Calculated properties

| Compound | Symmetry | Theory | Result |
|---|---|---|---|
| GeMgO3 | C2/m, no. 12 | r²SCAN | conventional cell volume 216.3 Å³; number of formula units Z 4 |
| Al4Co2FeMn | R-3m, no. 166 | r²SCAN | conventional cell volume (hexagonal axes, Z = 3) 289.0 Å³ |
| AlAs4In4P | Imm2, no. 44 | vdW-DF2 | conventional cell volume 597.2 Å³; number of formula units Z 2 |
| Cs2SnCl4IBr | I4mm | TM | conventional cell volume 597.0 Å³; number of formula units Z 2 |
| C3GeSi3Sn | P3m1, no. 156 | GGA-PBEsol | conventional cell volume (Z = 1) 111.2 Å³ |
| Bi3Sr2Zn2 | C2/m, no. 12 | r²SCAN+rVV10 | conventional cell volume 847.8 Å³; number of atoms in the cell 28 |
| Ta3ReS8 | P-6m2 | rev-vdW-DF2 | conventional cell volume (12 atoms) 227.6 Å³ |
| LiIn3 | I4/mmm | r²SCAN | conventional cell volume (Z = 4) 368.0 Å³ |
| BNi2PTa2 | Pmc21, no. 26 | GGA-PBE | conventional cell volume (12 atoms) 144.7 Å³ |
| LaBr2Cl | Cmcm | DFT-LDA | conventional cell volume 445.3 Å³; number of formula units Z 4 |
| AgGaSiTe4 | I-4 | r²SCAN+rVV10 | conventional cell volume (14 atoms) 424.1 Å³ |
| Ti4VW4 | I4/mmm | r²SCAN | conventional cell volume 286.0 Å³; number of atoms in the cell 18 |
| SeTe3 | Im-3m, no. 229 | LAK | conventional cell volume (8 atoms) 249.7 Å³ |
| CrIrSi2 | P21/c, no. 14 | r²SCAN | conventional cell volume 216.2 Å³; number of atoms in the cell 16; volume per atom 13.51 Å³ |
| HfSiCSn | R3m | rev-vdW-DF2 | conventional cell volume (hexagonal axes) 425.0 Å³; number of formula units Z 6 |
| Ru2WVO8 | Cmmm | WC | conventional cell volume 249.1 Å³; number of formula units Z 2 |